Simulation summary

| formula | symmetry | case | functional | remark | result |
|---|---|---|---|---|---|
| Pt₄GaSn | P4/mmm | neutral antisite platinum on the tin sublattice (PtSn), relative to the pure elements, supercell of 24 atoms | SCAN+rVV10 | doubtful: it includes the strain energy of another functional's geometry | formation energy E_f 2.5 eV |
| C14 TaMn₂ (10-10) | - | top layer Mn, then 2 Ta | r²SCAN | - | mean of the two principal surface stresses (tension positive) -0.2 N/m |
| CsCdSbS₃ | P2₁/m | - | r2SCAN+rVV10 | - | mean net atomic charge of Cs from Bader analysis 0.82 e; mean net atomic charge of Cd from Bader analysis 0.85 e; mean net atomic charge of Sb from Bader analysis 1.28 e; mean net atomic charge of S from Bader analysis -0.98 e |
| UB₂C | R-3m | - | r²SCAN | - | bulk modulus 179 GPa |
| Hg3ZnSe2Te2 | Pmm2 | - | Stillinger-Weber (force field) | - | cell volume per atom 29 Å3/atom |
| PbAg₂GeO₄ | I222 | - | vdW-DF-cx | doubtful: it includes the strain energy of another functional's geometry | enthalpy of formation -0.9 eV per atom |
| MgBeSi₂P₄ | I-4 | aluminum incorporated on the silicon sublattice (AlSi), 2d position, fractional coordinates 0, 0.5, 0.75, optimal growth conditions for forming this defect | r2SCAN with HSE06 band edges | - | defect formation energy with E_F halfway between the VBM and CBM 0.55 eV |
| La₂Pd₃AuSn₂ (10-11) | P3m1 | top layer a half-occupied layer of Sn, then La | r²SCAN | - | work function φ 3.1 eV |